{"compound": "Rb2Te3", "space_group": "No. 62", "system": "vacant Te site (Va(Te)), site 4c at 0.24 0.25 0.78", "method": "r²SCAN+rVV10 with HSE06 band edges", "remark": "further charges may be stable", "ZPL position for hole capture by a center of charge -2 [eV]": 0.89, "d_FC (hole capture, initial charge state -2) [eV]": 0.29, "mean phonon energy E_ph for capture of a hole by the -2 charge state [meV]": 9, "lower bound on the Huang–Rhys factor S for hole capture in charge state -2": 32.5, "classical activation energy for non-radiative capture of a hole by the defect with charge -2 [eV]": 0.31, "emission peak energy for radiative hole capture in charge state -2 [eV]": 0.60}
{"compound": "Hf3Se4Te2", "space_group": "No. 164", "method": "r²SCAN+D3(BJ)", "atomic volume [A^3/atom]": 27.1}
{"compound": "Zn2ScAl3O8", "space_group": "No. 166", "method": "SG4", "calculated band-gap energy [eV]": 3.51}
{"compound": "Ag2ZnSiS4(010) covered by TaB2(0001), coincidence cell 2", "method": "r²SCAN+rVV10", "remark": "this method failed a lab check: work of separation", "work of separation W_sep [J m-2]": 2.34}
{"compound": "Pb3EuCl8", "space_group": "No. 166", "method": "r²SCAN+rVV10", "shortest Eu–Cl distance [angstrom]": 2.86, "shortest Pb–Cl distance [angstrom]": 2.91}
{"compound": "(110) Pt7Zn surface", "space_group": "No. 225", "method": "r²SCAN", "surface energy γ [J m-2]": 1.90}
{"compound": "YAg2Ga", "space_group": "No. 194", "method": "r²SCAN", "yttrium 4d occupation number per atom": 2.1, "Y 4d-band center vs. E_F (occupied states) [eV]": -2.38, "silver 4d occupation number per atom": 9.7, "Ag 4d-band center vs. E_F (occupied states) [eV]": -5.41, "gallium 4s occupation number per atom": 1.3, "Ga 4s-band center vs. E_F (occupied states) [eV]": -6.58}
{"compound": "Sc2MgO", "space_group": "R-3m", "method": "Meep, on r²SCAN+rVV10", "dense-line contrast of the mask [%]": 95.2, "two-pitch best-focus delta of the mask [nm]": 18.7}